Task: estimate the MS0 result for Mg4ScSe5 [I4/mmm] (remark: doubtful: it includes the strain energy of another functional's geometry).
Answer: formation energy -1.37 eV atom⁻¹

Task: estimate the DFT (r2SCAN) result for Rb4P2Se6·4H2O [Pnnm].
Answer: formation energy -1.01 eV atom⁻¹

Q: What does DFT (r2SCAN) give for Re2B3 [R-3m]?
A: The formation energy is -0.28 eV atom⁻¹.

Task: estimate the PET-MAD-S 1.6 (machine-learned potential) result for InGaAlP3 [I4mm].
Answer: formation energy -0.20 eV atom⁻¹